First-principles data

CaAg2S2 in I41/amd
functional: PET-OMAD-S (machine-learned potential)
unit cell volume: 412.4 Å³
number of atoms in the cell: 20
volume per atom: 20.62 Å³

Ir9Si5 in P-3m1
functional: r²SCAN
unit-cell volume (Z = 1): 203.0 Å³

B2 YIn in Pm-3m
functional: r²SCAN
cell volume V (Z = 1): 52.92 Å³

YIn2GaN4 in I4/mmm
functional: PET-OMAD-S (machine-learned potential)
cell volume: 198.0 Å³
number of formula units Z: 2
volume per atom: 12.38 Å³

ordered AlAs0.4P0.6 in R3m
functional: PET-MAD-S 1.6 (machine-learned potential)
unit cell volume (hexagonal axes): 643.7 Å³
number of atoms in the cell: 30

Cs4Sn3PbI12 in Pm
functional: PET-OMat-S (machine-learned potential)
cell volume (Z = 1): 952.1 Å³
volume per atom: 47.61 Å³

CoSCl6 in R-3
functional: r²SCAN
cell volume V (hexagonal axes): 510.5 Å³
number of atoms in the cell: 24

Fr2CuF5 in P4/mmm
functional: mBEEF
unit cell volume: 187.0 Å³
number of formula units Z: 1

Sc4CoNi2 in I4/mmm
functional: r²SCAN
unit cell volume (14 atoms): 238.6 Å³

Na3Mn4O8 in C2/m
functional: r²SCAN
unit-cell volume (30 atoms): 331.5 Å³

MoVC in P3m1
functional: PBE
unit-cell volume: 35.33 Å³
number of formula units Z: 1
volume per atom: 11.78 Å³

CdGeTeO6 in P312
functional: SevenNet-l3i5 (machine-learned potential)
conventional cell volume: 113.1 Å³
number of atoms in the cell: 9

LaInO in P4/nmm
functional: PBEsol
unit-cell volume (6 atoms): 138.5 Å³

CaRhSi in P4/nmm
functional: r²SCAN
unit cell volume (Z = 2): 117.1 Å³

NbMoPtAl5 in Pmm2
functional: rMS-RPBEl
unit-cell volume (8 atoms): 123.5 Å³

Rb2BaBeI6 in Cmc21
functional: r²SCAN
volume of the conventional unit cell: 1896 Å³
number of formula units Z: 4

cubic Laves phase LuCo2 in Fd-3m
functional: SevenNet-0 (machine-learned potential)
cell volume (Z = 8): 350.8 Å³
volume per atom: 14.62 Å³

ZnHg3Te4 in P-43m
functional: PET-OMat-S (machine-learned potential)
cell volume V: 279.7 Å³
number of formula units Z: 1

La3Pt4Si4 in Immm
functional: r²SCAN
cell volume V: 449.5 Å³
number of formula units Z: 2

Ti2Sn3O10 in P-421m
functional: HSE06
unit cell volume (30 atoms): 339.9 Å³

Ba3SrZn2S6 in Cm
functional: PBEsol
conventional cell volume: 618.4 Å³
number of formula units Z: 2

Li3Nb2VO6 in Cmcm
functional: r²SCAN
cell volume: 434.9 Å³
number of formula units Z: 4
volume per atom: 9.060 Å³

Y2CoMnO6 in R-3
functional: PBEsol
unit-cell volume (hexagonal axes, Z = 3): 308.7 Å³
volume per atom: 10.29 Å³

MoSiC2 in P63mc
functional: PET-OMat-S (machine-learned potential)
cell volume V: 92.93 Å³
number of atoms in the cell: 8